cubic lead sulfide (110) deposited on rhombohedral praseodymium aluminate (11-20) | r²SCAN+rVV10 | work of interfacial separation 1.03 J/m^2 | shortest distance across the interface 2.31 Å | dipole-induced potential shift at the interface -0.49 eV
La3InGe [Fmmm], (110) slab, 8.7 Å slab | DFT-HSE06 | theoretical band-gap energy 0.00 eV
cubic indium phosphide (110) on a rhombohedral iridium trifluoride (10-14) substrate | r²SCAN+rVV10 with HSE06 band edges | valence band offset of InP with respect to IrF3 0.46 eV | conduction band offset of InP with respect to IrF3 -1.39 eV
SrZnB2O5 [C2] | GW (G₀W₀@r²SCAN) | theoretical band-gap energy 6.70 eV